Computed values

At the RPA on RPBE's orbitals, for r2SCAN's lowest face level, AlSiO3 (P-31m) shows a γ_RPA of 1.56 J m-2.